Calculated properties

| compound | symmetry | method | hyperbolic bandwidth [eV] | average interband ε₂ between 800 and 2500 nm |
|---|---|---|---|---|
| monoclinic Al$_8$Ni$_3$Y$_3$ | C2/m | r2SCAN meta-GGA | 0.00 | 40 |
| monoclinic La$_2$NiRu | P2$_1$/m | r2SCAN meta-GGA | 0.00 | 44 |